First-principles data

cubic Li3Bi was studied in DFT-PBEsol, where its wavenumber of the lowest-lying optical phonon at the Brillouin zone centre (negative if imaginary) equals 167.2 1/cm.